First-principles data

Electrons as charge carriers in orthorhombic RhSi was studied in r2SCAN with spin–orbit coupling (remark: The undoped crystal's own electrons and holes change the coefficient by 10 μV/K or more up to 10²¹ per cm³ at 300 K, up to 10²¹ at 600 K and up to 10²¹ at 900 K, and the second set's often at heavier doping and lower temperature too. Those values hang on the overlap, and on giving electrons and holes the same relaxation time. HSE06 gives these bands no gap), where its thermoelectric power at 900 K and a carrier density of 1e+18 cm⁻³ equals -20 μV K⁻¹, its thermoelectric power at 900 K and a carrier density of 1e+19 cm⁻³ equals -20 μV K⁻¹, its thermoelectric power at 900 K and a carrier density of 1e+20 cm⁻³ equals -21 μV K⁻¹ and its thermoelectric power at 900 K and a carrier density of 1e+21 cm⁻³ equals -26 μV K⁻¹.
P-type transport in CsCl-type TiOs was studied in r2SCAN with spin–orbit coupling (remark: The undoped crystal's own electrons and holes change the coefficient by 10 μV/K or more up to 10²¹ per cm³ at 300 K, up to 10²¹ at 600 K and up to 10²¹ at 900 K, and the second set's often at heavier doping and lower temperature too. Those values hang on the overlap, and on giving electrons and holes the same relaxation time. HSE06 gives these bands no gap), where its thermoelectric power at 900 K and a carrier density of 1e+18 cm⁻³ equals 9 μV K⁻¹, its thermoelectric power at 900 K and a carrier density of 1e+19 cm⁻³ equals 9 μV K⁻¹, its thermoelectric power at 900 K and a carrier density of 1e+20 cm⁻³ equals 9 μV K⁻¹ and its thermoelectric power at 900 K and a carrier density of 1e+21 cm⁻³ equals 12 μV K⁻¹.